DFT results

1. FeAlF5 (Immm): r²SCAN+U shortest Al–F bond length 1.78 Å, shortest Fe–F bond length 1.95 Å